Calculated properties

HfSn3S3Se5 [P3m1, #156] was studied in LDA, where its unit-cell volume equals 280.4 Å³ and its number of formula units Z equals 1.
Within BEEF-vdW, As3PTe6 [Pm] is found to have a unit-cell volume of 305.3 Å³ and a number of formula units Z of 1.
Within MACE-MPA-0 (machine-learned potential), RuNi intermetallic [P3m1, #156] is found to have a unit-cell volume of 100.6 Å³, a number of formula units Z of 4 and a volume per atom of 12.58 Å³.
Within r2SCAN+rVV10, Ba8Pd2Cu intermetallic [C2/m, #12] is found to have a unit-cell volume (Z = 2) of 1061 Å³ and a volume per atom of 48.24 Å³.
Within r2SCAN+D3(BJ)-ATM, LiNa2CuTe2 (lithium sodium copper telluride) [P-6m2, #187] is found to have a unit-cell volume of 141.1 Å³, a number of atoms in the cell of 6 and a volume per atom of 23.51 Å³.
Within r2SCAN, RbHgO (rubidium mercury oxide) [I4/mmm, #139] is found to have a unit-cell volume of 330.6 Å³ and a number of atoms in the cell of 12.
Ba4Si3O10 [Cmce, #64] was studied in r2SCANh, where its unit-cell volume equals 886.0 Å³ and its number of formula units Z equals 4.
TiNiSb [F-43m] was studied in PBEsol, where its unit-cell volume equals 202.4 Å³ and its number of atoms in the cell equals 12.
Within HSE06, orthorhombic perovskite samarium scandium oxide is found to have a unit-cell volume (Z = 4) of 252.8 Å³.
Within r2SCAN, ScGaYAlN4 [Pm, #6] is found to have a unit-cell volume (8 atoms) of 106.3 Å³.
Within PBEsol, Hf3Sn intermetallic [Cmcm, #63] is found to have a unit-cell volume (16 atoms) of 334.0 Å³ and a volume per atom of 20.87 Å³.
Within r2SCAN, MgFeGa intermetallic [P4/nmm, #129] is found to have a unit-cell volume of 96.18 Å³ and a number of atoms in the cell of 6.
Within PBE, Be6Si3N8 [P-4m2, #115] is found to have a unit-cell volume (Z = 1) of 134.1 Å³ and a volume per atom of 7.890 Å³.
Ba2AuTeSe5 [Cmc21] was studied in r2SCAN+rVV10, where its unit-cell volume (Z = 4) equals 1035 Å³.
Within PBEsol, CdZnO2 (cadmium zinc oxide) [Cm, #8] is found to have a unit-cell volume of 221.2 Å³, a number of atoms in the cell of 16 and a volume per atom of 13.82 Å³.
Within r2SCAN, K2LiIrH6 (potassium lithium iridium hydride) [Fm-3m, #225] is found to have a unit-cell volume (Z = 4) of 478.8 Å³.
pyrite-type TiO2 [Pa-3] was studied in GFN1-xTB (tight binding), where its unit-cell volume (Z = 4) equals 102.6 Å³.
Within r2SCAN+D3(BJ), GaAlN2 [P3m1] is found to have a unit-cell volume of 43.19 Å³, a number of formula units Z of 1 and a volume per atom of 10.80 Å³.
Within PBE, CsPd2F5 (cesium palladium fluoride) [Imma, #74] is found to have a unit-cell volume of 587.6 Å³ and a number of formula units Z of 4.
Mn3Ge [Pm-3m] was studied in PET-OMat-S (machine-learned potential), where its unit-cell volume (Z = 1) equals 48.88 Å³.
CsCdInTe3 (cesium cadmium indium telluride) [C2/c, #15] was studied in r2SCAN, where its unit-cell volume equals 3970 Å³, its number of atoms in the cell equals 96 and its volume per atom equals 41.35 Å³.
Within HISS+SOC, Ba2Al4Si3Sn [P-4m2] is found to have a unit-cell volume of 229.6 Å³ and a number of formula units Z of 1.
Ga2Se2Te [I41md, #109] was studied in MS2, where its unit-cell volume equals 580.0 Å³, its number of atoms in the cell equals 20 and its volume per atom equals 29.00 Å³.
Within PBEsol, KNaC2N2 [Pmc21] is found to have a unit-cell volume of 379.2 Å³, a number of formula units Z of 2 and a volume per atom of 31.60 Å³.